Simulation summary

hybrid DFT (HSE06) gives Mn3InC in Pm-3m a unit cell volume (Z = 1) of 75.55 Å³.

HISS predicts that Y3Ag2Ga in C2/m has a conventional cell volume (12 atoms) of 286.7 Å³.

TM gives AgNi2Ga in P4/mmm a unit-cell volume of 50.68 Å³ and a number of formula units Z of 1.

DFT (PBEsol) predicts that LaErLi2Si2 in P-3m1 has a unit cell volume of 124.3 Å³ and a number of atoms in the cell of 6.

PBEsol+D3(BJ) gives BaZnInGa2 in Imm2 a conventional cell volume (10 atoms) of 220.7 Å³.

DFT (r2SCAN) gives titanium nitride in P-62m a unit cell volume of 62.78 Å³ and a number of atoms in the cell of 6.

DFT (LDA) gives PbCdSe2 in R3m a unit-cell volume (hexagonal axes, Z = 3) of 389.7 Å³.

r2SCAN+rVV10 predicts that Hf2S3Se in P3m1 has a conventional cell volume of 138.4 Å³ and a number of formula units Z of 1.

DFT (r2SCAN) predicts that MnFe3Ge2 in P2_1/m has a volume of the unit cell (12 atoms) of 153.1 Å³.

r2SCAN+rVV10 predicts that MnCu4C2S2 in P-1 has a conventional cell volume (Z = 8) of 1038 Å³.

rVV10 predicts that C4H6AuF6N2P in Pa-3 has a cell volume (Z = 4) of 914.8 Å³ and a volume per atom of 11.43 Å³.

optB88-vdW predicts that Pb2GeSn in Pmm2 has a volume of the unit cell of 293.1 Å³ and a number of atoms in the cell of 8.

DFT (r2SCAN) predicts that BaAl2O4 in Ama2 has a cell volume (Z = 4) of 415.7 Å³.

PET-MAD-S 1.6 (machine-learned potential) predicts that Ga3ScAl2N6 in P31m has a volume of the unit cell of 137.8 Å³, a number of formula units Z of 1 and a volume per atom of 11.48 Å³.

DFT (r2SCAN) predicts that Ti12Ga3Ge in Pmmm has a unit cell volume of 259.5 Å³ and a number of atoms in the cell of 16.

DFT (PBEsol) gives Cd3Sb2 in Pn-3m a unit cell volume of 302.2 Å³ and a number of formula units Z of 2.